Simulation summary

With DFT (r2SCAN), we obtain for Nb₃W [Fm3̄m, No. 225] a CIE 1976 lightness of 79, an a* (CIELAB colour) of 1, a colour coordinate b* of 0.00 and a chroma in the CIE L*a*b* colour space of 1.
Calculations on Ca₃Zn₃Al [Cmcm, No. 63] with DFT (r2SCAN) yield a CIE 1976 lightness of 86, an a* (CIELAB colour) of 0.00, a colour coordinate b* of 6 and a chroma in the CIE L*a*b* colour space of 6.
With DFT (r2SCAN), we obtain for Nb₅Ru₆Sb [Immm, No. 71] a CIE 1976 lightness of 81, an a* (CIELAB colour) of 0.00, a colour coordinate b* of -1 and a chroma in the CIE L*a*b* colour space of 1.
Calculations on Y₃RuIn₃Si₂ [P6̄2m, No. 189] with DFT (r2SCAN) yield a CIE 1976 lightness of 74, an a* (CIELAB colour) of 3, a colour coordinate b* of -6 and a chroma in the CIE L*a*b* colour space of 7.
With DFT (r2SCAN), we obtain for Hf₃NbO [Pm3̄m, No. 221] a CIE 1976 lightness of 80, an a* (CIELAB colour) of 0.00, a colour coordinate b* of 6 and a chroma in the CIE L*a*b* colour space of 6.
Calculations on Sr₂PdCu₄Si₃ [P4̄m2, No. 115] with DFT (r2SCAN) yield a CIE 1976 lightness of 77, an a* (CIELAB colour) of 6, a colour coordinate b* of 1 and a chroma in the CIE L*a*b* colour space of 6.
Calculations on YCuAl [Pnma, No. 62] with DFT (r2SCAN) yield a CIE 1976 lightness of 78, an a* (CIELAB colour) of 1, a colour coordinate b* of 9 and a chroma in the CIE L*a*b* colour space of 10.
With DFT (r2SCAN), we obtain for LaIr₂Sn₂ [P4/nmm, No. 129] a CIE 1976 lightness of 75, an a* (CIELAB colour) of 0.00, a colour coordinate b* of 3 and a chroma in the CIE L*a*b* colour space of 3.
With DFT (r2SCAN), we obtain for Pt3Cd [Cmmm] a CIE 1976 lightness of 85, an a* (CIELAB colour) of 0.00, a colour coordinate b* of 6 and a chroma in the CIE L*a*b* colour space of 6.
With DFT (r2SCAN), we obtain for HfCoPdGa [F4̄3m, No. 216] a CIE 1976 lightness of 73, an a* (CIELAB colour) of -4, a colour coordinate b* of 3 and a chroma in the CIE L*a*b* colour space of 5.
With DFT (r2SCAN), we obtain for CsCl-type ZrRh a CIE 1976 lightness of 68, an a* (CIELAB colour) of 9, a colour coordinate b* of 6 and a chroma in the CIE L*a*b* colour space of 10.
Calculations on Mg₃RhZn₈ [R3m, No. 160] with DFT (r2SCAN) yield a CIE 1976 lightness of 86, an a* (CIELAB colour) of 0.00, a colour coordinate b* of 1 and a chroma in the CIE L*a*b* colour space of 1.